Computed values

| Crystal | Symmetry | System | experiment | Theory | Electronic heat capacity coefficient γ [mJ/(mol K²)] |
|---|---|---|---|---|---|
| HfCr₃C₂N₂ | P1̄ | - | - | PBEsol+DMFT | 12.136 |
| TiAl3-type TaNi₃ | - | - | - | PBEsol+DMFT | 3.968 |
| Ti₃S₂Se₄ | P3m1 | -1% biaxial strain in the (0001) plane | - | PBEsol+DMFT | 5.103 |
| Cr2N | P42/mnm | - | - | PBEsol+DMFT | 14.679 |
| Ni₄Sn | R3̄m | on the lattice of Cu4Sn | - | PBEsol+DMFT | 103.85 |
| SrRuO₃ | P6₃mc | at 15 GPa | SrRuO3 (Pnma) at ambient pressure: Sommerfeld coefficient 33 mJ/(mol K²) | PBEsol+DMFT | 19.270 |
| TaNbC | P1̄ | - | - | PBEsol+DMFT | 1.584 |
| TiV₂N(100) slab | P4/nmm | 4.5 Å film | - | PBEsol+DMFT | 13.716 |